Simulation summary

When BaSrMnCu2As2O2 in I4mm is calculated with HSE06, the calculated electronic band gap is 0.00 eV.
When electrons as charge carriers in NbCl4 (niobium tetrachloride) in C2/m is calculated with HSE06 + spin-orbit coupling, the thermopower at 600 K for a doping level of 1e+18 cm⁻³ is -712 μV K⁻¹, the thermopower at 600 K for a doping level of 1e+19 cm⁻³ is -514 μV K⁻¹, the thermopower at 600 K for a doping level of 1e+20 cm⁻³ is -317 μV K⁻¹ and the thermopower at 600 K for a doping level of 1e+21 cm⁻³ is -128 μV K⁻¹.
We ran HSE06 on C on the O site adjacent to Be on the Ga site in beta-gallium oxide (remark: Be_Ga–C_O(+5) has rearranged away from the named sites; Be_Ga–C_O(+5) may not be converged; C_O(+5) may not be converged) and found that its binding energy for Fermi level at the host's own trapped hole's level (isolated defects minus complex) is 4.67 eV.
When MgHg2ZnTe4 in P-4m2 (-0.5% uniaxial strain along [001]) is calculated with HSE06, the avg. transverse strain εT is 0.193 %.
When Ba5O14P3 in P63/m is calculated with r2SCAN, the convex hull distance ΔE_hull is 0.0 meV/atom, the atomization energy per atom is 5.68 eV atom⁻¹ and the mass density is 4.77 g cm⁻³.
When Sc3CO2 in C2/c is calculated with PBEsol, the net magnetic moment μ is 0.00 μB per atom.
We ran r2SCAN on Zn2Pb3S2Se3 in R3m and found that its lowest zone-centre optic mode frequency (negative when imaginary) is -31.43 1/cm.
We ran r²SCAN with hybrid band edges on the 4H-SiC/Sr0.8Si0.2O1.2 interface (remark: a learned potential made the glass) and found that its VBO (barrier for holes from the semiconductor into the insulator) is 2.204 eV.